Calculated properties

We ran r2SCAN on NaHSe (Ama2) and found that its electron effective mass m* is 0.39 m0.